Calculated properties

Task: estimate the SevenNet-l3i5 (machine-learned potential) result for PtPd2Zn6 in C2/m (-2.25% biaxial strain parallel to (001)).
Answer: volume 14.5 Å³/atom